With DFT-r2SCAN, we obtain for Sr2Ga3Al (space group P-6m2) a K_0 of 46 GPa.
With DFT-r2SCAN, we obtain for the V-Mn-Ru compound V5MnRu4 (space group P4/mmm) a formation energy from the elements of -0.29 eV per atom.
With DFT-r2SCAN, we obtain for Au4Ga3Sb3 (space group P3m1) a density of states at the Fermi level of 0.34 per eV per atom.
Calculations on negative charge carriers (e⁻) in mercury cadmium oxide HgCd2O3 (space group R-3m) with r2SCAN + SOC (remark: The undoped crystal's own electrons and holes change the coefficient by 10 μV/K or more up to 10¹⁸ per cm³ at 600 K and up to 10¹⁹ at 900 K, and the second set's often at heavier doping and lower temperature too. Those values hang on the gap, and on giving electrons and holes the same relaxation time. r2SCAN usually makes a gap too narrow. HSE06 gives these bands a gap of 1.35 eV) yield a thermopower at 300 K for a doping level of 1e+18 cm⁻³ of -290 uV/K, a thermopower at 300 K for a doping level of 1e+19 cm⁻³ of -119 uV/K and a thermopower at 300 K for a doping level of 1e+20 cm⁻³ of -32 uV/K.